Calculated properties

hexagonal RuScSi, (10-10)-oriented surface, 11.9 Å thick; GGA-PBEsol; surface energy: 2.4 J/m2
C13H10BrN3O2 (space group P-1); r²SCAN+rVV10 shifted to the HSE06 gap; refractive index at 589 nm (at 29° from a): 1.55; refractive index at 589 nm (at 38° from b): 1.96; refractive index at 589 nm (at 52° from b): 2.29
holmium nickel oxide (space group #62); r²SCAN+DMFT at 600 K (remark: 4f levels left out); magnetic ions' share of the states at the poorer edge of the gap by DMFT, taken as 0 if there is no gap or a wide band sets it: 0.00 %
RuYLa (space group #107); r²SCAN+rVV10; electrons per atom (filled shells, Ru 4d): 7.4; band centre from the Fermi level (filled shells, Ru 4d): -2.02 eV
body-centered cubic titanium; WC; density of states within about 0.4 eV of the Fermi level: 2.297 states/eV per atom
ThSrNa2S4 (space group #10); r²SCAN+rVV10 shifted to the HSE06 gap; onset of direct absorption at 1 per μm: 3.83 eV; calculated onset above band gap: 0.62 eV; onset of direct absorption at 10 per μm: 4.15 eV; direct absorption at 589 nm: 0.00 per μm; efficiency of an ideal solar cell 0.5 μm thick by direct absorption: 0.9 %
V4CrNiO12 (space group #1); HSE06; sizes of the largest moments within atomic spheres (Cr): 2.44 μB; sizes of the largest moments within atomic spheres (Ni): 1.70 μB; sizes of the largest moments within atomic spheres (V): 0.70 μB
Ti10Sb6P (space group #162); r²SCAN; elastic constant (C11): 234 GPa; elastic constant (C12): 90.5 GPa; elastic constant (C13): 62.4 GPa; elastic constant (C33): 236 GPa; elastic constant (C44): 60.1 GPa; elastic constant (C15): 13.8 GPa
beta-trisilicon tetranitride (space group #176), Mg on the Si site; HSE06; net spin moment (charge 0): 2 μB; net spin moment (charge -1): 1 μB; net spin moment (charge -2): 0 μB
SnCrCsSe4 (space group #6); r²SCAN+rVV10; mean Bader charge (Cs): 0.81 e; mean Bader charge (Cr): 1.28 e; mean Bader charge (Sn): 1.40 e; mean Bader charge (Se): -0.87 e
PuSr6O8 (space group #225); r²SCAN+U; net magnetic moment: 0.3 μB/atom
MgLa2Al (space group P4/mmm); GGA-PBEsol; formation energy: -0.2 eV/atom